DFT results

Formula & Symmetry & Method & Result \\
\hline
FrScF4 & Cmcm, orthorhombic & r2SCAN & principal EFG component V_zz at the Fr site -17.6 ×10²¹ V/m²; Fr quadrupolar asymmetry parameter η_Q 0.81; principal EFG component V_zz at the Sc site -4.83 ×10²¹ V/m²; Sc quadrupolar asymmetry parameter η_Q 0.07; modulus of the scandium nuclear quadrupole coupling e²Qq/h 25.7 MHz; highest-frequency Sc NQR line 5.50 MHz \\
Rb4CuAgP2 & C2/m, monoclinic & r2SCAN+rVV10 & principal EFG component V_zz at the Rb site -3.52 ×10²¹ V/m²; Rb quadrupolar asymmetry parameter η_Q 0.36; modulus of the rubidium nuclear quadrupole coupling e²Qq/h 11.4 MHz; highest-frequency Rb NQR line 5.80 MHz; principal EFG component V_zz at the Cu site -9.86 ×10²¹ V/m²; Cu quadrupolar asymmetry parameter η_Q 0.01 \\